Computed values

When TlInSnCl6 (space group P312) is calculated with r2SCAN + spin-orbit coupling, the spin splitting of the valence band is 0.00 meV and the spin-orbit-induced spin splitting in the conduction band is 190 meV.
We ran r2SCAN + spin-orbit coupling on Nb2CaS4 (space group Pbcm) and found that its spin splitting of the valence band is 0.00 meV, its spin-splitting parameter α of the valence band is 0.00 eV Å, its spin-orbit-induced spin splitting in the conduction band is 0.00 meV and its k-linear conduction-band spin-splitting coefficient is 0.00 eV Å.